Calculated properties

According to DFT (r2SCAN), a KBaTaNb4O9(001) slab in P4mm (slab: large) has an adsorption energy of S by r2SCAN of -1.34 eV and an adsorption energy of H less that of S by r2SCAN of 1.09 eV.